YNbFe₂ (P4/mmm, tetragonal) by r²SCAN => D(EF) 0.82 per eV per atom
Fe₆NiPd₅ (Immm, orthorhombic) by r²SCAN => net magnetization 1.74 Bohr magnetons per atom
PtS₂Cl₂ (C2/m, monoclinic), uniaxial [010] strain of +2.4% by r2SCAN+D3(BJ) => lowest zone-center optical phonon frequency (negative if imaginary) 103.9 1/cm
Y₂Ga₃Si (Pmm2, orthorhombic) by r²SCAN => (1/ρ)(dρ/dT) at 300 K 0.35 % per K, specific electrical resistance at 77 K 6.6 micro-ohm cm, resistivity of a 8 nm nanowire along the most favorable of the three axes at 300 K 42 micro-ohm cm, current-weighted average electron MFP ⟨ℓ⟩ at 300 K 6.1 nm, Drude lifetime τD at T = 300 K 8.5 fs, electronic thermal conductivity from the Wiedemann–Franz law at 300 K 21 W/(m K)